Calculated properties

formula, functional, smallest cross-interface atomic separation [Å], interface dipole Δ [eV]
Fddd TiGe2(010) on P-3m1 BaMg2P2(0001), r2SCAN+rVV10, 2.30, 1.54
"BiOBr(001)/Si(100) interface, coincidence cell 2", r2SCAN+rVV10, 2.97, -0.227